revTPSS run on Ru₃Mo (P6̄m2, hexagonal) finished: mean atomic volume = 13.9 A^3/atom
DFT-r2SCAN run on LaFe6Si6 (P6/mmm) finished: unscreened free-electron (Drude) plasma energy = 2.04 eV, smallest principal value of unscreened ħω_p = 1.69 eV, lowest plasmon energy ħω_pl = 17.30 eV, solar-weighted absorptance of an optically thick sample = 47 %, daylight transmittance of a 10 nm film = 22 %, hyperbolic bandwidth = 0.00 eV